DFT results

| Formula | Symmetry | System | Method | Meta-GGA (r2SCAN) adsorption energy for *O [eV] |
|---|---|---|---|---|
| LaNi2Si | Cmcm | slab: large | r²SCAN | -2.09 |
| Sc2Cu2Si3 (112) | Cmcm | - | r²SCAN | -1.786 |